Computed values

formula & symmetry & theory & result \\
\hline
orthorhombic dirubidium trisulfide & Cmc2_1 & PET-MAD-S 1.6 (machine-learned potential) & conventional cell volume (Z = 4) 611.4 Å³ \\
tetragonal CoGa2Ir & P4/mmm & DFT (PBEsol) & conventional cell volume 50.56 Å³; number of formula units Z 1 \\
monoclinic thorium tritelluride & P2_1/m & r²SCAN+rVV10 & conventional cell volume 285.7 Å³; number of atoms in the cell 8 \\
Y3Pt4Si4 & P-4m2 & r2SCAN meta-GGA & conventional cell volume (Z = 1) 205.4 Å³ \\
SnAlF5 & Immm & DFT (PBEsol) & conventional cell volume (Z = 2) 208.0 Å³ \\
Hf2CN & R-3m & CHGNet 0.3.0 (machine-learned potential) & conventional cell volume (hexagonal axes, 12 atoms) 145.3 Å³ \\
tetragonal GaIn3N4 & P-4m2 & LAK & conventional cell volume 120.1 Å³; number of formula units Z 1 \\
orthorhombic Cl7CrOTi & Imm2 & DFT (PBE) & conventional cell volume (40 atoms) 1650 Å³ \\
matlockite-type BaFBr & P4/nmm & PET-MAD-S 1.6 (machine-learned potential) & conventional cell volume (6 atoms) 153.0 Å³; volume per atom 25.50 Å³ \\
Sc2In2GaN5 & R-3m & r2SCAN meta-GGA & conventional cell volume (hexagonal axes) 343.9 Å³; number of formula units Z 3 \\
monoclinic AlCu7 & P2/m & DFT (PBEsol) & conventional cell volume (8 atoms) 93.83 Å³ \\
orthorhombic Co3NiV2 & Cmmm & PET-OMat-S (machine-learned potential) & conventional cell volume 134.4 Å³; number of atoms in the cell 12 \\
hexagonal Pt6Si4Zr & P-6m2 & DFT (PBEsol) & conventional cell volume (11 atoms) 165.7 Å³; volume per atom 15.07 Å³ \\
(ClO2F)2(Cl2)(ClF3)2 & P-1 & r2SCAN meta-GGA & conventional cell volume (Z = 1) 334.1 Å³ \\
monoclinic As2Cu2K3Rb & Pm & r²SCAN+rVV10 & conventional cell volume 223.0 Å³; number of formula units Z 1 \\
BaSnF4 & Amm2 & HSE06 hybrid DFT & conventional cell volume (Z = 2) 233.0 Å³ \\